Simulation summary

crystal & space group & functional & remark & result \\
\hline
tetragonal CuAgZnSiTe$_4$ & I-4 & r2SCAN+D4+SOC & - & volume of the unit cell (16 atoms) 445.7 Å³ \\
rhombohedral Zr$_6$SiBr$_{12}$ & R-3 & r2SCAN+rVV10 & - & volume of the unit cell (hexagonal axes, Z = 3) 1550 Å³ \\
rhombohedral Pt$_3$S$_5$O & R3 & rVV10 & - & volume of the unit cell (hexagonal axes) 486.4 Å³; number of atoms in the cell 27 \\
orthorhombic ZnSn$_3$O$_4$ & Pmm2 & rVV10 & - & volume of the unit cell 146.8 Å³; number of formula units Z 1 \\
monoclinic H$_4$SnP$_2$F$_2$ & C2/m & HSE06+D3(BJ) & - & volume of the unit cell 254.4 Å³; number of atoms in the cell 18; volume per atom 14.13 Å³ \\
Bi2O2BrI & P4mm & rVV10 & - & volume of the unit cell 141.6 Å³; number of formula units Z 1; volume per atom 23.61 Å³ \\
monoclinic Ti$_2$WCo$_3$AlGe$_2$ & Pm & r2SCAN meta-GGA & doubtful & volume of the unit cell 121.4 Å³; number of formula units Z 1 \\
orthorhombic BaCdPt$_2$O$_6$ & Amm2 & r2SCAN meta-GGA & - & volume of the unit cell 251.8 Å³; number of formula units Z 2 \\
Bi2OS2 & P4/nmm & MACE-MPA-0+D3(BJ) (machine-learned potential) & - & volume of the unit cell 215.3 Å³; number of formula units Z 2 \\
trigonal GeSi$_2$C$_3$ & P3m1 & r2SCAN+rVV10 & - & volume of the unit cell 69.95 Å³; number of formula units Z 1 \\
wurtzite cadmium sulphide & - & DFT (PBE) & - & volume of the unit cell (Z = 2) 104.1 Å³ \\
orthorhombic ScZnSn & Cmcm & HSE06 hybrid DFT & - & volume of the unit cell 239.8 Å³; number of formula units Z 4; volume per atom 19.98 Å³ \\
orthorhombic NbVO$_4$ & Pmn2$_1$ & DFT (PBEsol) & - & volume of the unit cell (12 atoms) 141.6 Å³ \\
hexagonal BaRh$_3$Ge$_2$ & P6/mmm & r2SCAN meta-GGA & - & volume of the unit cell 109.7 Å³; number of formula units Z 1; volume per atom 18.29 Å³ \\
monoclinic Ga$_3$Al$_3$As$_5$Sb & Cm & PBE+D3(BJ) & - & volume of the unit cell (Z = 2) 576.2 Å³; volume per atom 24.01 Å³ \\
Sn6SSe3Te2 & P3m1 & DFT (PBEsol) & - & volume of the unit cell 326.2 Å³; number of atoms in the cell 12 \\